| Compound | Space group | System | Functional | Remark | Result | measured |
|---|---|---|---|---|---|---|
| cubic cesium hydride CsH | Pm-3m, cubic | +2% biaxial strain in the (111) plane | GW (G0W0@PBE) | - | calculated smallest direct gap 4.413 eV | CsH (Fm-3m): band gap 4.4 eV (at zero pressure) |
| orthorhombic Al1 As2 B2 P1 | Imm2, orthorhombic | +1.2% uniaxial strain along [010] | PET-OMat-S (machine-learned potential) | - | lowest zone-center optical phonon frequency (negative if imaginary) 162.3 cm-1; directionally averaged lattice thermal conductivity κ_L at 300 K 96.17 W/(m·K); lattice thermal conductivity (κ_xx + κ_yy + κ_zz)/3 at 300 K with one isotope per element 97.19 W/(m·K) | - |
| Lu2Ni3Si5 | Ibam | - | r2SCAN meta-GGA | - | elastic tensor component C44 96.7 GPa; elastic tensor component C55 76.9 GPa; elastic tensor component C66 100 GPa | - |
| La3Bi2Te | Immm | - | r²SCAN+rVV10 | 98% if the elements aren't told apart | area fraction of the dominant facet family in the Wulff shape 65 % | - |
| YPd4Au | F-43m | - | r2SCAN meta-GGA | - | formation enthalpy -0.61 eV atom⁻¹ | - |
| tetragonal tungsten boride W2B (001) | I4/mcm, tetragonal | terminated by a half layer of B over 2 W | r2SCAN meta-GGA | - | WF 5.02 eV | - |
| monoclinic Cs1 H2 Rb1 S2 | Pm, monoclinic | - | DD-PBE0 | - | calculated band-gap energy 5.82 eV | - |
| TiSn3SSe7 | Pm | -0.8% biaxial strain in the (001) plane | rev-vdW-DF2 | - | reflectance at 589 nm 36.99 %; refractive index at 589 nm 3.434; imaginary refractive index (589 nm) 1.463; refractive index at 193 nm 1.137; imaginary refractive index (193 nm) 2.361 | - |
| orthorhombic Ca3AuGa2 intermetallic | Cmmm, orthorhombic | - | r2SCAN meta-GGA | - | worst-axis ρ_0λ 14.8 ×10⁻¹⁶ Ω m² | - |
| monoclinic plutonium titanium oxide Pu2Ti2O7 | C2/m, monoclinic | - | r²SCAN+U | - | average Bader volume per Pu atom 19.8 Å^3; average Bader volume per Ti atom 8.1 Å^3; average Bader volume per O atom 17.1 Å^3 | - |
| YIn3/BeTe(110) contact | - | - | r²SCAN with HSE06 band edges | this method failed its lab check | electron injection barrier 1.63 eV; hole injection barrier 0.78 eV | - |
| TiCu5Zn2 | I4/mmm | - | r2SCAN meta-GGA | - | absolute value of the nuclear quadrupole coupling constant of zinc 4.77 MHz; frequency of the uppermost Zn NQR line 1.43 MHz | - |
| monoclinic strontium palladium tin oxide Sr2PdSnO6 | P21/c, monoclinic | - | r2SCAN meta-GGA | - | average electron effective mass 1.20 m_e | - |
| tetragonal CoPdGa2 intermetallic | P4/mmm, tetragonal | - | r2SCAN meta-GGA | - | shear modulus G 60.4 GPa; E 162 GPa; Poisson ratio (ν) 0.34; D_calc 9.65 g/cm³; bulk modulus of elasticity 168 GPa; universal elastic anisotropy index 0.55 | - |
| trigonal Ga1 H1 K1 P1 | P3m1, trigonal | - | r2SCAN meta-GGA | - | ratio of bulk to shear moduli (K/G) 1.45; longitudinal sound velocity v_L 5.13 km s⁻¹; shear sound velocity 3.08 km s⁻¹; Debye velocity 3.40 km s⁻¹; Debye characteristic temperature 374 K; minimal lattice thermal conductivity (k_min) 0.86 W/(m·K) | - |
| tetragonal barium magnesium silver germanide BaMgAgGe2 | I-4m2, tetragonal | - | DFT-LDA | doubtful: it includes the strain energy of another functional's geometry | formation enthalpy -0.47 eV atom⁻¹ | - |
| orthorhombic SrPd2In5 intermetallic | Immm, orthorhombic | - | r2SCAN meta-GGA | - | Pd 4d orbital occupancy per atom 9.4; DOS-weighted average of E − E_F over occupied Pd 4d states -3.33 eV; In 5s orbital occupancy per atom 1.1; DOS-weighted average of E − E_F over occupied In 5s states -5.62 eV; In 5p orbital occupancy per atom 2.1; DOS-weighted average of E − E_F over occupied In 5p states -3.10 eV | - |
| monoclinic ZrZn11Ga intermetallic | C2/m, monoclinic | - | r2SCAN meta-GGA | - | unscreened plasma energy of the conduction electrons 5.02 eV; minimum Drude plasma frequency over polarization directions 4.75 eV; position of the lowest plasmon resonance 13.41 eV; absorptance averaged over the solar spectrum in the opaque limit 37 %; T_vis of a 10 nm film 9 %; width of the energy range where the principal components of Re ε differ in sign 0.00 eV | - |
| rhombohedral C1 Ge3 | R3m, rhombohedral | -1.5% uniaxial strain along [11-20] | r2SCAN meta-GGA | - | unit-cell edge length a 3.627 Å; c 18.16 Å; D_calc 5.591 g/cm³; average distance from each atom to its closest neighbor 2.116 Å; minimum first-shell distance around C 1.992 Å; maximum distance from C to its first-shell neighbors 2.189 Å | - |
| trigonal barium magnesium bismuth antimonide BaMg2BiSb | P3m1, trigonal | at 600 K | r²SCAN+rVV10 | - | heat-carrier mean free path (median) 22 nm; median group speed of heat-conducting phonon modes 1.7 km s⁻¹; median phonon lifetime (heat-carrying modes) 13 ps | - |
| tetragonal yttrium scandium gold oxide Y2ScAuO | P4/mmm, tetragonal | - | r2SCAN meta-GGA | - | DOS at E_F 0.81 per eV per atom | - |
| RbZn3(CO3)4 | R32 | - | r2SCAN meta-GGA | - | Zn 3d contribution to N(E_F) in states per eV per Zn atom 0.11; C 2p contribution to N(E_F) in states per eV per C atom 0.002; O 2p contribution to N(E_F) in states per eV per O atom 0.45 | - |
| tetragonal zinc tantalum oxide ZnTa2O6 | P42/mnm, tetragonal | H at an interstitial site (H_{i}) | r²SCAN with HSE06 band edges | - | unpaired-electron count n_unp at a net charge of +1 0.00; unpaired-electron count n_unp at a net charge of 0 1; unpaired-electron count n_unp at a net charge of -1 0.00 | - |
| dolomite CaMg(CO3)2 | R-3 | (0001) surface, ending in half a plane of Ca over CO3, from the bulk band edges | HSE06 hybrid DFT | - | surface ionization potential 7.06 eV | - |
| rhombohedral Cu1 La1 S1 Te1 | R-3m, rhombohedral | - | r²SCAN+rVV10 | - | VB1–VB2 splitting 0.00 eV | - |
| orthorhombic gold phosphide AuP3 | Pmmn, orthorhombic | - | r2SCAN meta-GGA | - | DOS at E_F 0.21 per eV per atom | - |
| Ti7Te | Fm-3m | - | MACE-MPA-0 (machine-learned potential) | without LO-TO splitting | highest phonon wavenumber at q = 0 (without LO–TO splitting) 158 cm-1 | - |
| cubic ZrMn intermetallic | Fd-3m, cubic | - | r2SCAN meta-GGA | - | V_zz(Zr) 7.49 ×10²¹ V/m²; Zr quadrupolar asymmetry parameter η_Q 0.84; absolute value of the nuclear quadrupole coupling constant of zirconium 31.9 MHz; frequency of the uppermost Zr NQR line 8.65 MHz | - |
| CaYAg2 | P4/mmm | - | r2SCAN meta-GGA | - | elastic tensor component C11 74.3 GPa; elastic tensor component C12 38.6 GPa; elastic tensor component C13 38.0 GPa; elastic tensor component C33 77.1 GPa; elastic tensor component C44 22.7 GPa; elastic tensor component C66 29.2 GPa | - |
| orthorhombic nickel silicide NiSi | Pmmn, orthorhombic | - | r2SCAN meta-GGA | - | Tc with μ* = 0.10 0.00 K; Tc with μ* = 0.16 0.00 K | - |
| Ruddlesden-Popper Sr2ZrO4 | I4/mmm | - | HSE06 hybrid DFT | - | calculated direct gap E_g^dir 4.95 eV | - |
| orthorhombic Ca5MgIn6 intermetallic | Immm, orthorhombic | - | r2SCAN meta-GGA | - | unscreened plasma energy of the conduction electrons 4.40 eV; minimum Drude plasma frequency over polarization directions 3.52 eV; position of the lowest plasmon resonance 11.11 eV; −ε′/ε″ (633 nm) 0.92; absorptance averaged over the solar spectrum in the opaque limit 31 %; T_vis of a 10 nm film 34 % | - |